DFT results

[r2SCAN] F1 Ir2 O3 [P1̄]: conventional cell volume = 793.4 Å³, number of atoms in the cell = 72
[MACE-MPA-0 (machine-learned potential)] NaScS2 [P3m1]: unit cell volume (Z = 2) = 165.1 Å³
[LDA] Hg-Cu compound HgCu [P6̄m2]: unit cell volume = 31.93 Å³, number of formula units Z = 1
[HSE06] Mg-Rh compound MgRh₅ [P6̄2m]: volume of the unit cell (6 atoms) = 83.14 Å³, volume per atom = 13.86 Å³
[HSE06] α-CuAlCl₄: unit cell volume (Z = 2) = 320.0 Å³, volume per atom = 26.67 Å³
[r2SCAN+rVV10+SOC] PbZnSeTe [R3m]: volume of the conventional unit cell (hexagonal axes) = 380.0 Å³, number of atoms in the cell = 12
[SOGGA] Zn6Te5O [Pm]: unit cell volume = 294.4 Å³, number of atoms in the cell = 12, volume per atom = 24.53 Å³
[r2SCANh] N12 Sb1 Sc4 Y7 [P3m1]: volume of the conventional unit cell (Z = 1) = 326.4 Å³